Simulation summary

TPSS gives zinc-blende cadmium(II) selenide a conventional cell volume (8 atoms) of 237.9 Å³.